{"formula": "tetragonal La2NiTiO6", "sg": "No. 123", "xc": "PET-OMat-S (machine-learned potential)", "unit cell volume [Å³]": 121.9, "number of atoms in the cell": 10}